Computed values

DFT (r2SCAN) gives IrZrMgSc in #216 an αs (opaque sample) of 53 %, a daylight transmission at 10 nm thickness of 35 % and an average interband ε₂ between 800 and 2500 nm of 28.
r2SCAN+rVV10 predicts that IrTaTe4 in #8 has an αs (opaque sample) of 60 %, a daylight transmission at 10 nm thickness of 34 %, a hyperbolic window width of 0.00 eV and an average interband ε₂ between 800 and 2500 nm of 9.0.